Calculated properties

USCl<sub>3</sub> (Imma, No. 74) by r2SCAN+rVV10 -> net moment 0.00 μB per atom
EuAu3Ga (I4mm) by PBEsol+SOC -> net moment 1.37 μB per atom
Lu<sub>6</sub>N<sub>5</sub> (C2/m, No. 12) by r2SCAN -> net moment 0.00 μB per atom
BaMgGe (P4/nmm, No. 129) by r2SCAN -> net moment 0.00 μB per atom
Sr<sub>2</sub>UHfP<sub>4</sub> (P2/m, No. 10) by r2SCAN -> net moment 0.23 μB per atom
Pt4Si (P4/nmm) by r2SCAN -> net moment 0.00 μB per atom
Ta<sub>2</sub>CN (P4/mmm, No. 123) by r2SCAN -> net moment 0.00 μB per atom
VFeCoGa (F-43m, No. 216), uniaxially strained by +0.8% along [001] by r2SCAN (remark: doubtful) -> net moment 0.27 μB per atom
NbFe2Ga (Fm-3m), on the lattice of VFe2Ga by LDA -> net moment 0.00 μB per atom
RbMn(SO<sub>4</sub>)<sub>2</sub> (C2/m, No. 12) by r2SCAN+U -> net moment 0.00 μB per atom
Sc<sub>10</sub>Bi<sub>3</sub>Sb<sub>3</sub> (P-62m, No. 189) by r2SCAN -> net moment 0.18 μB per atom
Sn5P12S5 (Pm) by r2SCAN+rVV10 -> net moment 0.00 μB per atom